formula; space group; system; functional; result
Sr2PtRhO6; C2/m; -; r²SCAN; "Neel temperature 25 K; mean-field estimate of the ordering temperature 45 K; Weiss constant θ -22 K; energy width of the spin-wave spectrum 29 meV; maximum magnon velocity v_max 16 km/s"
TaCoRuSn; F-43m; -; r²SCAN; "d_NN(Co–Sn) 2.72 Å; d_NN(Ta–Co) 2.72 Å; d_NN(Ta–Ru) 2.72 Å"
tetragonal Cs₂ZnGeTe₄; I4̄2m, No. 121; -; r2SCAN+rVV10; m_e* 0.44 mₑ
Ca2LaInO; P4/mmm; -; r²SCAN; K_0 60 GPa
tetragonal Sr₂Au₄Zn₃Al; P4̄m2, No. 115; -; r²SCAN; "shear modulus μ 17.9 GPa; modulus of elasticity 49.7 GPa; Poisson ratio (ν) 0.39; calculated density 9.26 g/cm3; bulk modulus of elasticity 76.1 GPa; universal anisotropy 1.7"
cubic Cd₆HfO₈; Fm3̄m, No. 225; -; MACE-MPA-0 (machine-learned potential); E_f -1.62 eV per atom
trigonal KInBr₃; P3̄, No. 147; free carriers (electrons); HSE06 + SOC; "peak relaxation-time-normalized power factor at room temperature 3.7 ×10¹⁰ W/(m K² s); peak relaxation-time-normalized power factor at 600 K 8.3 ×10¹⁰ W/(m K² s); peak relaxation-time-normalized power factor at 900 K 10 ×10¹⁰ W/(m K² s)"
trigonal NaLi₂LaP₂; P3̄m1, No. 164; -; r2SCAN + SOC; "hole-band spin splitting 0.00 meV; valence-band spin-splitting constant 0.00 eV Å; spin-splitting energy ΔE (CB) 0.00 meV; SOC-induced spin-splitting parameter α (conduction band) 0.00 eV Å"